{"formula": "tetragonal HfPbLi2F8", "sg": "I-4, #82", "xc": "r2SCAN", "2p orbital population per F atom (occupied states)": 5.6, "mean energy of the filled fluorine 2p states measured from the valence band edge [eV]": -2.85}
{"formula": "monoclinic bismuth disulfide", "sg": "C2/m, #12", "case": "positive charge carriers (holes)", "xc": "r2SCAN + SOC", "remark": "The undoped crystal's own electrons and holes change the coefficient by 10 μV/K or more up to 10¹⁸ per cm³ at 900 K, and the second set's often at heavier doping and lower temperature too. Those values hang on the gap, and on giving electrons and holes the same relaxation time. r2SCAN usually makes a gap too narrow. HSE06 gives these bands a gap of 1.23 eV", "maximum PF/τ at room temperature [×10¹⁰ W/(m K² s)]": 22, "maximum PF/τ at 600 K [×10¹⁰ W/(m K² s)]": 46, "maximum PF/τ at 900 K [×10¹⁰ W/(m K² s)]": 62}
{"formula": "Sc4Mg5Pd2", "sg": "P2/m", "xc": "r2SCAN", "ρ × λ (worst axis) [×10⁻¹⁶ Ω m²]": 22.5}
{"formula": "tetragonal NiLa2O4", "sg": "I4/mmm, #139", "xc": "r2SCAN+U", "valence-band separation E_v1 − E_v2 within the VBM spin channel [eV]": 0.53}